DFT results

uraninite (UO₂), Cl on the O site, 1 in 16 by HSE (remark: doubtful: the cells may be in different spin or electronic states, so their differences needn't come from the stated change) → density of electronic states g(E) within roughly 0.4 eV on either side of the Fermi level 0.148 states/eV per atom, DOS spin polarization near E_F 93.69 %